Calculated properties

PbCd$_2$S$_2$Te (No. 119) / DFT-PBEsol / conventional cell volume 373.0 Å³ / number of atoms in the cell 12 / volume per atom 31.08 Å³
InAg$_2$ (No. 63) / BEEF-vdW / conventional cell volume (12 atoms) 245.5 Å³
WNa$_3$O$_4$Cl (No. 129) / DFT (r2SCAN) / unit cell volume (18 atoms) 296.1 Å³
ordered In$_{0.5}$Ga$_{0.25}$Al$_{0.25}$P (No. 156) / GFN1-xTB (tight binding) / cell volume V 192.1 Å³ / number of atoms in the cell 8
Co$_3$NSe (No. 227) / DFT-PBEsol / conventional cell volume 898.4 Å³ / number of atoms in the cell 80 / volume per atom 11.23 Å³
CrMgLa$_2$O$_6$ (No. 2) / DFT (r2SCAN) / conventional cell volume (Z = 1) 117.6 Å³
LiSiBO$_4$ (No. 20) / DFT (r2SCAN) / conventional cell volume (Z = 4) 262.1 Å³
Ge$_3$C (No. 115) / GFN1-xTB (tight binding) / cell volume V (4 atoms) 73.11 Å³
RuBe3 (Pm-3m) / DFT (r2SCAN) / unit cell volume 37.76 Å³ / number of atoms in the cell 4
Hg2OCl (C2/m) / r2SCAN+rVV10 / unit-cell volume 351.5 Å³ / number of formula units Z 4
spinel magnesium orthogermanate / DFT (r2SCAN) / volume of the unit cell 560.6 Å³ / number of atoms in the cell 56
Y$_7$N$_6$F$_2$ (No. 166) / r2SCAN+rVV10 / cell volume (hexagonal axes) 644.4 Å³ / number of formula units Z 3
barium hexafluoropalladate (No. 225) / WC / volume of the unit cell (Z = 4) 705.4 Å³
ordered Mg$_{0.125}$Cd$_{0.875}$S$_{0.5}$Se$_{0.5}$ (No. 156) / DFT-PBEsol / cell volume V 419.5 Å³ / number of atoms in the cell 16
Cd$_2$SrF$_6$ (No. 12) / SevenNet-0 (machine-learned potential) / conventional cell volume 325.9 Å³ / number of formula units Z 2 / volume per atom 18.10 Å³
AgSc$_2$ (No. 139) / DFT (r2SCAN) / unit cell volume (6 atoms) 131.9 Å³